First-principles data

At the r2SCAN level, ordered LaIn₀.₅Ga₁.₅ [Fmmm] shows an interband ε2 (0.5 eV) of 9.2, an interband ε2 (0.75 eV) of 8.9, an interband ε2 (1 eV) of 13, an interband ε2 (1.25 eV) of 23, an interband ε2 (1.5 eV) of 32 and an interband ε2 (2 eV) of 14.
According to r²SCAN+DMFT at 600 K with no U on the anions, paramagnetic, from the conductivity under 0.5 eV, Sr5Ru2O9 [I4/mmm] (double counting: following, bands: r2scan, kelvin: 600, wavelength: 633) has a plasma energy of the conductivity under 0.5 eV by DMFT of 2.68 eV.
According to AMSET without the carriers' screening of phonons (r²SCAN's bands fitted to HSE06's, with spin-orbit coupling), Zn₂Si₂AsP₃ [C2] has a share of polar phonons in the pure crystal's scattering of electrons at 600 K of 90 %, a ratio of the best axis's peak power factor with electrons at 600 K by AMSET to the worst axis's at that doping of 1.2, a peak power factor with electrons at 600 K by AMSET along the best axis of 43.6 μW/(cm K²), a conductivity with 10¹⁹ electrons per cm³ at 600 K by AMSET of 140 S/cm and a mobility with 10¹⁹ electrons per cm³ at 600 K by AMSET of 87 cm²/(V s).
At the r²SCAN+rVV10 level, CuMo6Te6 [C2] shows an electrons per atom (filled shells, Cu 3d) of 9.8, a band centre from the Fermi level (filled shells, Cu 3d) of -2.44 eV, an electrons per atom (filled shells, Mo 4d) of 5.2, a band centre from the Fermi level (filled shells, Mo 4d) of -2.31 eV, an electrons per atom (filled shells, Te 5s) of 1.8 and a band centre from the Fermi level (filled shells, Te 5s) of -11.17 eV.
According to r2SCAN, Fe₂NiCu [P4mm] has a states at the Fermi level of 0.67 per eV per atom.
According to r2SCAN, CaAuZn₃ [Cmcm] has a mean Bader basin volume (Ca) of 14.2 Å³, a mean Bader basin volume (Au) of 28.4 Å³ and a mean Bader basin volume (Zn) of 17.8 Å³.
At the r2SCAN level, Ba₄AuZn₃ [Pmm2] shows a reflectance (450 nm) of 47 %, a reflectance (550 nm) of 58 %, a reflectance (633 nm) of 64 % and a reflectance (650 nm) of 64 %.
At the r²SCAN with HSE06 band edges level, nitrogen substituting for sulfur in kesterite-type Cu₂ZnGeS₄ (at the allowed chemical potentials that minimize its formation energy) shows a formation energy with Fermi level at valence band top (charge 0) of 2.96 eV and a formation energy with Fermi level at valence band top (charge -1) of 3.05 eV.
According to HSE06, SrCu2TiS4 [I222] has an electronic permittivity of 6.65, a refractive index of 2.58, a birefringence of 0.106, a reflectance below the gap of 0.195 and an electronic polarisability of 26.5 Å³ per formula unit.
At the PBEsol level, TaVTi4Ga2 [I4/mmm] (on the lattice of TaVMn4Ga2) shows a lowest optical phonon at the zone centre (negative if imaginary) of 48.69 cm⁻¹.
At the r²SCAN+rVV10 level, Ag₂HgI₄ [I4̄] shows an isochoric specific heat at 298 K of 0.186 J/(g K).
According to r2SCAN, Fe₂Pt₉Ag [P4/mmm] has a site moments (Fe) of 3.55 μB.
According to r2SCAN, Hf₄PtN₂ [Cmcm] has a plasma frequency of 3.61 eV, a rms Fermi velocity of 4.22 ×10⁵ m/s, a resistivity times mean free path of 16.8 ×10⁻¹⁶ Ω m², a lowest plasma frequency of 2.37 eV, a highest plasma frequency of 4.63 eV and a resistivity times mean free path along best axis of 10.5 ×10⁻¹⁶ Ω m².
At the r2SCAN level, BeTl₂SiTe₄ [I4̄2m] shows a theoretical band gap of 0.72 eV.
At the r2SCAN level, Ba₂Zn₄In₃Sn [P4̄m2] shows a mean Bader charge (Ba) of 1.23 e, a mean Bader charge (Zn) of -0.27 e, a mean Bader charge (In) of -0.31 e and a mean Bader charge (Sn) of -0.43 e.
According to HSE06, amorphous Si15Se52.7Te32.3 (remark: a learned potential made the glass) has a theoretical gap without tail states of 1.760 eV.
According to HSE06, LiFeGaF₆ [P4₂nm] has a sizes of the largest moments within atomic spheres (Fe) of 3.48 μB.
At the HSE06 level, phosphorus interstitial migration in ordered crystalline InGaZnO₄ (q=+5) (remark: In r2SCAN a form with the displaced host atom further from the guest, or the host further rearranged, lies up to 0.3 eV below the lowest compact form) shows a migration barrier (along [0 1 0]) of 2.49 eV.
According to r2SCAN, GaAl2As3 [Cc] has a density of 4.22 g/cm³, an energy above competing phases of 3 meV/atom and a cohesive energy of 3.67 eV/atom.
At the r²SCAN+U+rVV10 level, C4H6MnO6 [P212121] shows a bulk modulus of 33 GPa.
According to r2SCAN, Sr₂Pt₃Zn₄Ga [P4̄m2] has a resistivity times mean free path along worst axis of 22.7 ×10⁻¹⁶ Ω m².
According to r2SCAN, 12R-Ba₄ZrRu₃O₁₂ has a nearest neighbours (Ru–O) of 1.98 Å, a nearest neighbours (Zr–O) of 2.08 Å and a nearest neighbours (Ba–O) of 2.82 Å.
At the r²SCAN+rVV10 level, NaSrAs [P6̄2m] shows a mean Bader basin volume (Na) of 10.0 Å³, a mean Bader basin volume (Sr) of 21.9 Å³ and a mean Bader basin volume (As) of 48.2 Å³.
At the HSE06 level, SrCu₃Ge₄O₁₂ [Im3̄] shows a net magnetic moment of 0.15 μB per atom.
According to r2SCAN, MgNiIrZn [F4̄3m] has an absorption of a small sphere in water (400 to 700 nm) of 20 μm²/μm³ and an absorption of a small sphere in water (700 to 1350 nm) of 4.9 μm²/μm³.
According to r2SCAN, a PdCu₅Zn₆(101̄0) slab [P3̄m1] has a work function of 4.48 eV.
At the r2SCAN level, chalcopyrite BeSiAs₂ shows a static dielectric constant of 10.6.
According to r²SCAN+rVV10, CsKTiSeS₂ [C2/m] has a mean Bader basin volume (Cs) of 39.3 Å³, a mean Bader basin volume (K) of 22.5 Å³, a mean Bader basin volume (Ti) of 10.5 Å³, a mean Bader basin volume (Se) of 44.5 Å³ and a mean Bader basin volume (S) of 38.5 Å³.
According to r²SCAN shifted to the HSE06 gap, BaAs₂O₆ [C2/c] has a refractive index at 589 nm (at 61° from c) of 1.76, a refractive index at 589 nm (along b) of 1.82 and a refractive index at 589 nm (at 23° from a) of 1.82.
According to r²SCAN+rVV10, MgGeO₃ [P2₁/m] (T/K = 300) has a frequency below which heat is carried in 100 nm grains (50%) of 131 cm-1 and a frequency below which heat is carried in 100 nm grains (90%) of 294 cm-1.
According to r2SCAN, Rb₂EuGaSi₄O₁₂ [C2/c] has an energy above hull of 0.0 meV/atom, a cohesive energy of 5.83 eV/atom and a density of 3.73 g/cm³.
According to r²SCAN+rVV10, Cr₂TiTe₄ [C2/m] has a theoretical band gap with spin-orbit coupling of 0.00 eV.